First-principles data

With r2SCAN+D3(BJ)-ATM, we obtain for BaZrO3 (I4/mcm) a volume of the conventional unit cell of 295.5 Å³, a number of atoms in the cell of 20 and a volume per atom of 14.78 Å³.
Calculations on orthorhombic Nb3MoN6 (No. 26) with r²SCAN yield a unit-cell volume (20 atoms) of 196.6 Å³.
With vdW-DF-cx, we obtain for trigonal MgCuSSe (No. 156) a volume of the conventional unit cell (4 atoms) of 88.83 Å³.
Calculations on tetragonal NaPt6Zn5 (No. 139) with r²SCAN yield a unit cell volume of 348.5 Å³ and a number of atoms in the cell of 24.
With mBEEF, we obtain for tetragonal PdPtNi2GeSi (No. 99) a volume of the unit cell (Z = 1) of 76.40 Å³.
Calculations on trigonal Zn4SSe2Te (No. 156) with r²SCAN yield a volume of the conventional unit cell of 186.7 Å³, a number of formula units Z of 1 and a volume per atom of 23.34 Å³.
Calculations on Hf3Au2CuAl3 (P-62m) with PET-MAD-S 1.6 (machine-learned potential) yield a cell volume V of 155.7 Å³, a number of atoms in the cell of 9 and a volume per atom of 17.30 Å³.
With r2SCAN+rVV10, we obtain for indium beta-alumina (InAl11O17) a unit cell volume of 616.6 Å³ and a number of atoms in the cell of 58.
Calculations on tetragonal KIrGe (No. 129) with r²SCAN yield a volume of the conventional unit cell (Z = 2) of 144.5 Å³ and a volume per atom of 24.08 Å³.
Calculations on wurtzite AlSb with BLYP yield a conventional cell volume (Z = 2) of 127.0 Å³.
Calculations on rhombohedral CsNa2As (No. 160) with SevenNet-0 (machine-learned potential) yield a unit cell volume (hexagonal axes, Z = 3) of 457.8 Å³.
Calculations on monoclinic ZrTiN2 (No. 12) with SevenNet-l3i5 (machine-learned potential) yield a unit cell volume (24 atoms) of 263.6 Å³ and a volume per atom of 10.98 Å³.
With r²SCAN, we obtain for tetragonal Pt2Pd8MgInGe2 (No. 139) a unit cell volume (28 atoms) of 448.0 Å³.
With r²SCAN, we obtain for Sc4MgCuGa2 (R-3m) a conventional cell volume (hexagonal axes) of 455.8 Å³ and a number of atoms in the cell of 24.
With GGA-PBEsol, we obtain for orthorhombic AuLi2 (No. 71) a volume of the conventional unit cell (Z = 2) of 88.88 Å³.
With r2SCAN+rVV10, we obtain for cubic Cs2KSbCl6 (No. 225) a unit-cell volume of 1368 Å³ and a number of atoms in the cell of 40.
Calculations on WNbC (P-3m1) with HSE yield a cell volume (6 atoms) of 78.45 Å³.
With PET-OMat-S (machine-learned potential), we obtain for monoclinic FeCo2Pt5Ni2 (No. 10) a volume of the conventional unit cell of 133.0 Å³ and a number of atoms in the cell of 10.
Calculations on Ca2LaTaO6 (P21/c) with GGA-PBEsol yield a cell volume V (Z = 2) of 274.8 Å³ and a volume per atom of 13.74 Å³.
With CHGNet 0.3.0 (machine-learned potential), we obtain for cubic LuIn3 (No. 221) a unit cell volume of 97.87 Å³ and a number of formula units Z of 1.
Calculations on orthorhombic GeO (No. 29) with LDA yield a unit cell volume of 117.1 Å³ and a number of formula units Z of 4.
With GGA-PBEsol, we obtain for ScHfN2 (P4/mmm) a unit cell volume of 44.84 Å³ and a number of atoms in the cell of 4.
With HSE, we obtain for triclinic Mg3CdHg2Se2Te4 (No. 1) a unit cell volume of 384.6 Å³ and a number of atoms in the cell of 12.
With PET-MAD-S 1.6 (machine-learned potential), we obtain for monoclinic SrLaAgZn (No. 8) a unit cell volume (Z = 8) of 934.2 Å³ and a volume per atom of 29.19 Å³.
With r2SCAN0, we obtain for orthorhombic Ca7PbMg24O32 (No. 69) a unit cell volume of 2670 Å³ and a number of atoms in the cell of 256.
Calculations on monoclinic Ta2NbW2C5 (No. 12) with GGA-PBEsol yield a unit cell volume (20 atoms) of 213.3 Å³ and a volume per atom of 10.66 Å³.
With PET-MAD-S 1.6 (machine-learned potential), we obtain for rhombohedral CaSc2ZrO6 (No. 146) a cell volume (hexagonal axes) of 374.4 Å³, a number of formula units Z of 3 and a volume per atom of 12.48 Å³.
Calculations on orthorhombic Cs4Na2Y2(O2)F10 (No. 71) with r2SCAN+rVV10 yield a cell volume V of 744.0 Å³, a number of formula units Z of 2 and a volume per atom of 18.60 Å³.
Calculations on rhombohedral Cd3MgSe4 (No. 160) with HSE yield a unit-cell volume (hexagonal axes) of 679.8 Å³ and a number of formula units Z of 3.
With r²SCAN, we obtain for ScZr2N2 (Immm) a conventional cell volume of 145.2 Å³, a number of formula units Z of 2 and a volume per atom of 14.52 Å³.
With PBE+D3(BJ), we obtain for rhombohedral GaAlAsSb (No. 160) a conventional cell volume (hexagonal axes) of 314.4 Å³, a number of formula units Z of 3 and a volume per atom of 26.20 Å³.
Calculations on monoclinic Gd2CuPtAl8Ge4 (No. 12) with r²SCAN yield a unit cell volume of 616.5 Å³ and a number of formula units Z of 2.